Computed values

Q: What does r2SCAN+U give for orthorhombic CaCrF4 in Fddd?
A: The magnetic moment per formula unit is 4.00 μB.

Q: What does r2SCAN+D4 give for trigonal As3Br3O3 in P31m?
A: The magnetic moment is 0.00 μB/formula unit.

Q: What does DFT-PBEsol give for hexagonal Co5Ir in P-62m?
A: The total spin moment is 7.94 μB/formula unit.

Q: What does WC give for FeCoPd in I4mm (remark: another spin order may be lower)?
A: The total moment μ_tot is 4.75 μB per formula unit.

Task: estimate the DFT (r2SCAN) result for BiMgTe in R-3m.
Answer: net magnetisation per formula unit 0.00 Bohr magnetons

Q: What does r2SCAN+rVV10 give for monoclinic OsSb2Te in P2_1/c?
A: The net magnetic moment is 0.00 μB per formula unit.

Q: What does hybrid DFT (HSE06) give for rhombohedral Co3Ru in R-3m (remark: another spin order may be lower)?
A: The net moment per formula unit is 7.06 μB.

Task: estimate the WC result for tetragonal Be12Mn in I4/mmm.
Answer: net magnetic moment 1.25 μB/formula unit

Task: estimate the DFT (r2SCAN) result for Sr2CuVO3S in P4/nmm (remark: the magnetic order is undecided).
Answer: net magnetic moment 0.00 μB/formula unit

Task: estimate the DFT-PBEsol result for hexagonal Al3Hf2Mn2 in P6/mmm (remark: not the ground state).
Answer: total spin moment 4.28 μB per formula unit

Task: estimate the DFT (r2SCAN) result for rhombohedral CaHf4Se8 in R-3m.
Answer: net magnetic moment 0.00 μB/formula unit

Q: What does DFT (r2SCAN) give for hexagonal MgNa6S3Se in P6_3mc?
A: The total magnetic moment is 0.00 μB/formula unit.

Q: What does r2SCAN+U give for RbCoFeF7 in Pc?
A: The magnetic moment is 0.00 μB per formula unit.

Q: What does DFT (r2SCAN) give for tetragonal Co2Si2Y in I4/mmm?
A: The magnetic moment is 0.00 μB per formula unit.

Task: estimate the DFT-PBEsol result for Nd2Rh3Al9 in Cmcm (remark: 4f moments left out).
Answer: total magnetic moment 0.00 μB per formula unit

Q: What does r2SCAN+rVV10 give for Mg10(CN2)9BrCl in P2/m?
A: The magnetic moment per formula unit is 0.00 μB.